formula & space group & theory & result \\
\hline
Fr3PoF8 & I-42m & r²SCAN & mean Fr Bader volume 41.2 Å^3; mean Po Bader volume 11.9 Å^3; mean F Bader volume 15.5 Å^3 \\
CaAuGa3 & I4mm & r²SCAN & mean Ca Bader volume 14.2 Å^3; mean Au Bader volume 27.7 Å^3; mean Ga Bader volume 19.0 Å^3 \\
Ca3Cu6Sn5 & Immm & r²SCAN & mean Ca Bader volume 14.1 Å^3; mean Cu Bader volume 16.4 Å^3; mean Sn Bader volume 27.5 Å^3 \\
V3W13 & Amm2 & r²SCAN & mean V Bader volume 10.5 Å^3; mean W Bader volume 16.5 Å^3 \\
RhPdPtSn & Pmmm & r²SCAN & mean Rh Bader volume 15.6 Å^3; mean Pd Bader volume 15.2 Å^3; mean Pt Bader volume 18.0 Å^3; mean Sn Bader volume 14.3 Å^3 \\
Sc4PS3 & Pm-3m & r²SCAN & mean Sc Bader volume 10.6 Å^3; mean P Bader volume 26.9 Å^3; mean S Bader volume 24.6 Å^3 \\
Yb2CuGe4O12 & P-1 & r2SCAN+U & mean Yb Bader volume 12.4 Å^3; mean Cu Bader volume 10.5 Å^3; mean Ge Bader volume 7.8 Å^3; mean O Bader volume 15.0 Å^3 \\
ScFe4Sn & F-43m & r²SCAN & mean Sc Bader volume 10.8 Å^3; mean Fe Bader volume 14.2 Å^3; mean Sn Bader volume 21.8 Å^3 \\
BaCuP & P-6m2 & r²SCAN & mean Ba Bader volume 25.9 Å^3; mean Cu Bader volume 17.2 Å^3; mean P Bader volume 26.7 Å^3 \\
C4H8N4 & P21/c & r2SCAN+rVV10 & mean C Bader volume 8.4 Å^3; mean H Bader volume 5.4 Å^3; mean N Bader volume 13.7 Å^3 \\
FeNi3Zn2 & P4/mmm & r²SCAN & mean Fe Bader volume 10.7 Å^3; mean Ni Bader volume 12.0 Å^3; mean Zn Bader volume 11.2 Å^3 \\
La2Ir4SnAs3 & P-4m2 & r²SCAN & mean La Bader volume 20.4 Å^3; mean Ir Bader volume 21.3 Å^3; mean Sn Bader volume 17.1 Å^3; mean As Bader volume 16.8 Å^3 \\
Ca2Rh12Ge7 & P-6 & r²SCAN & mean Ca Bader volume 12.8 Å^3; mean Rh Bader volume 17.1 Å^3; mean Ge Bader volume 13.8 Å^3 \\
AgScS2 & R3m & r²SCAN & mean Ag Bader volume 21.9 Å^3; mean Sc Bader volume 10.0 Å^3; mean S Bader volume 25.8 Å^3 \\
La3Fe2Ga3 & C2/m & r²SCAN & mean La Bader volume 24.4 Å^3; mean Fe Bader volume 17.2 Å^3; mean Ga Bader volume 25.5 Å^3 \\
yavapaiite-type BaMo(PO4)2 & - & r2SCAN+U & mean Ba Bader volume 25.2 Å^3; mean Mo Bader volume 10.5 Å^3; mean P Bader volume 2.8 Å^3; mean O Bader volume 15.7 Å^3 \\
C21H15NS & P-1 & r2SCAN+rVV10 & mean C Bader volume 10.9 Å^3; mean H Bader volume 6.7 Å^3; mean N Bader volume 15.8 Å^3; mean S Bader volume 25.0 Å^3 \\
V8Mn2Co & C2/m & r²SCAN & mean V Bader volume 11.4 Å^3; mean Mn Bader volume 14.4 Å^3; mean Co Bader volume 15.2 Å^3 \\
Ba2PtAuIn4 & Amm2 & r²SCAN & mean Ba Bader volume 28.8 Å^3; mean Pt Bader volume 28.2 Å^3; mean Au Bader volume 28.4 Å^3; mean In Bader volume 27.4 Å^3 \\
Ag3ZnGa2 & Pmmn & r²SCAN & mean Ag Bader volume 17.7 Å^3; mean Zn Bader volume 14.1 Å^3; mean Ga Bader volume 16.0 Å^3 \\
Rh3Ir4Pt2 & C2/m & r²SCAN & mean Rh Bader volume 13.1 Å^3; mean Ir Bader volume 14.6 Å^3; mean Pt Bader volume 15.4 Å^3 \\
Ti2Pd2Au2InAl & P-4m2 & r²SCAN & mean Ti Bader volume 10.3 Å^3; mean Pd Bader volume 20.2 Å^3; mean Au Bader volume 23.0 Å^3; mean In Bader volume 17.1 Å^3; mean Al Bader volume 7.3 Å^3 \\
scheelite-type SmAsO4 & - & r²SCAN & mean Sm Bader volume 14.6 Å^3; mean As Bader volume 6.9 Å^3; mean O Bader volume 13.0 Å^3 \\
Nb3Ru4Sn & Pmma & r²SCAN & mean Nb Bader volume 13.2 Å^3; mean Ru Bader volume 17.9 Å^3; mean Sn Bader volume 16.1 Å^3 \\